- chromium uranium selenide (CrUSe3) [Pnma]: r2SCAN shear modulus μ 32.6 GPa, elastic modulus 85.0 GPa, Poisson's ratio 0.30, D_calc 7.70 g cm⁻³, incompressibility K 69.6 GPa, universal anisotropy index A^U 0.39
- PtGe2O6 [P-31m]: r2SCAN shear modulus μ 142 GPa, elastic modulus 359 GPa
- intermetallic Ta4WIr5 [P4/mmm]: r2SCAN shear modulus μ 131 GPa, elastic modulus 345 GPa, Poisson's ratio 0.31, D_calc 19.9 g cm⁻³, incompressibility K 308 GPa, universal anisotropy index A^U 0.80
- IrSbSe [Pca21]: r2SCAN shear modulus μ 90.3 GPa, elastic modulus 224 GPa, Poisson's ratio 0.24, D_calc 10.8 g cm⁻³, incompressibility K 142 GPa, universal anisotropy index A^U 0.18; vs experimental value: IrSbSe (pyrite type, P213): density = 11.04 g/cm³ (298 K, ordered, X-ray density)
- zirconium cobalt germanide (ZrCo4Ge6) [I-42m]: r2SCAN shear modulus μ 54.9 GPa, elastic modulus 147 GPa, Poisson's ratio 0.34, D_calc 7.85 g cm⁻³, incompressibility K 151 GPa, universal anisotropy index A^U 2.5
- Pd3Ag4 [Immm]: r2SCAN shear modulus μ 42 GPa, elastic modulus 115 GPa
- Ca2Ir4GeSi3 [P-4m2]: r2SCAN shear modulus μ 51.4 GPa, elastic modulus 139 GPa, Poisson's ratio 0.36, D_calc 9.83 g cm⁻³, incompressibility K 163 GPa, universal anisotropy index A^U 0.26
- SrRh12B6 [R-3m]: r2SCAN shear modulus μ 86.5 GPa, elastic modulus 230 GPa, Poisson's ratio 0.33, D_calc 9.58 g cm⁻³, incompressibility K 223 GPa, universal anisotropy index A^U 0.43
- La3FeAg [C2/m]: r2SCAN shear modulus μ 14.4 GPa, elastic modulus 37.8 GPa, Poisson's ratio 0.31, D_calc 6.54 g cm⁻³, incompressibility K 33.3 GPa, universal anisotropy index A^U 0.17
- P2O5 [Fdd2]: r2SCAN shear modulus μ 25.3 GPa, elastic modulus 63.6 GPa, Poisson's ratio 0.25, D_calc 2.66 g cm⁻³, incompressibility K 32.3 GPa, universal anisotropy index A^U 4.4; vs experimental value: density = 2.72 g/cm³ (O-form, orthorhombic); P2O5 (amorphous): shear modulus = 12.1 GPa, Young's modulus = 31.3 GPa (293 K), Poisson's ratio = 0.29 (293 K), bulk modulus = 24.8 GPa (293 K)
- intermetallic Sc6AgIn5 [Cmmm]: r2SCAN shear modulus μ 35.4 GPa, elastic modulus 91.5 GPa, Poisson's ratio 0.29, D_calc 6.02 g cm⁻³, incompressibility K 74.0 GPa, universal anisotropy index A^U 1.9
- tantalum zinc carbide (Ta4ZnC3) [P63/mmc]: r2SCAN shear modulus μ 168 GPa, elastic modulus 410 GPa, Poisson's ratio 0.22, D_calc 13.5 g cm⁻³, incompressibility K 242 GPa, universal anisotropy index A^U 0.08
- intermetallic PdCuAu2 [P4/mmm]: r2SCAN shear modulus μ 39.9 GPa, elastic modulus 111 GPa, Poisson's ratio 0.39, D_calc 15.2 g cm⁻³, incompressibility K 164 GPa, universal anisotropy index A^U 0.83
- Ca5In2P6 [Pbam]: r2SCAN shear modulus μ 37.8 GPa, elastic modulus 93.3 GPa, Poisson's ratio 0.23, D_calc 3.36 g cm⁻³, incompressibility K 58.0 GPa, universal anisotropy index A^U 0.19
- intermetallic MgRu6Ga5 [Immm]: r2SCAN shear modulus μ 95.6 GPa, elastic modulus 247 GPa, Poisson's ratio 0.29, D_calc 9.86 g cm⁻³, incompressibility K 196 GPa, universal anisotropy index A^U 0.33
- strontium copper germanide (SrCuGe) [I41md]: r2SCAN shear modulus μ 35.2 GPa, elastic modulus 88.2 GPa, Poisson's ratio 0.25, D_calc 5.41 g cm⁻³, incompressibility K 59.3 GPa, universal anisotropy index A^U 0.05
- PbPr2Ge2S8 [Cc]: r2SCAN shear modulus μ 16 GPa, elastic modulus 43 GPa
- InBr [Cmcm]: r2SCAN+rVV10 shear modulus μ 10 GPa, elastic modulus 25 GPa
- barium rhodium nitride (Ba6RhN) [C2/m]: r2SCAN+rVV10 shear modulus μ 7.7 GPa, elastic modulus 19.7 GPa, Poisson's ratio 0.27, D_calc 4.47 g cm⁻³, incompressibility K 13.2 GPa, universal anisotropy index A^U 1.9
- intermetallic ThRhSn [P-62m]: r2SCAN shear modulus μ 52.7 GPa, elastic modulus 139 GPa, Poisson's ratio 0.32, D_calc 11.1 g cm⁻³, incompressibility K 128 GPa, universal anisotropy index A^U 0.07
- Ca5Sb2Te2 [C2/m]: r2SCAN shear modulus μ 16 GPa, elastic modulus 41 GPa
- zirconium tantalum telluride (ZrTa2Te6) [C2/m]: r2SCAN+rVV10 shear modulus μ 22.4 GPa, elastic modulus 54.4 GPa, Poisson's ratio 0.22, D_calc 7.93 g cm⁻³, incompressibility K 28.9 GPa, universal anisotropy index A^U 1.6
- cesium rubidium silver arsenide (CsRb3Ag2As2) [Pm]: r2SCAN+rVV10 shear modulus μ 9.3 GPa, elastic modulus 24.3 GPa, Poisson's ratio 0.31, D_calc 4.75 g cm⁻³, incompressibility K 21.8 GPa, universal anisotropy index A^U 2.3
- lanthanum rhodium germanide (LaRhGe) [Pnma]: PBEsol shear modulus μ 55 GPa, elastic modulus 140 GPa
- Y3Fe4Si6 [Cmmm]: r2SCAN shear modulus μ 70 GPa, elastic modulus 177 GPa
- Na2Mn(SO4)2 [C2/c]: r2SCAN+U shear modulus μ 27.0 GPa, elastic modulus 67.6 GPa, Poisson's ratio 0.25, D_calc 3.07 g cm⁻³, incompressibility K 43.9 GPa, universal anisotropy index A^U 0.44
- intermetallic CuAg2Au [I4/mmm]: r2SCAN shear modulus μ 32.1 GPa, elastic modulus 88.7 GPa, Poisson's ratio 0.38, D_calc 12.4 g cm⁻³, incompressibility K 125 GPa, universal anisotropy index A^U 1.6
- TiVC [Pnma]: r2SCAN shear modulus μ 110 GPa, elastic modulus 277 GPa, Poisson's ratio 0.25, D_calc 5.15 g cm⁻³, incompressibility K 187 GPa, universal anisotropy index A^U 1.7
- rhombohedral PdAl: r2SCAN shear modulus μ 72 GPa, elastic modulus 189 GPa
- barium zinc indium nitride (Ba2ZnInN) [P21/m]: r2SCAN+rVV10 shear modulus μ 11.6 GPa, elastic modulus 31.3 GPa, Poisson's ratio 0.35, D_calc 5.37 g cm⁻³, incompressibility K 34.4 GPa, universal anisotropy index A^U 2.3
- monoclinic La2SiO5: r2SCAN shear modulus μ 52.5 GPa, elastic modulus 133 GPa, Poisson's ratio 0.27, D_calc 5.43 g cm⁻³, incompressibility K 94.7 GPa, universal anisotropy index A^U 0.22
- Ag8CuCd3Sn4Se12S4 [Cm]: r2SCAN+rVV10 shear modulus μ 12 GPa, elastic modulus 33 GPa